Calculated properties

According to r2SCAN+U+rVV10, AgMn2Br6 (silver manganese bromide) (space group P-31m) has a net moment of 1.00 μB per atom.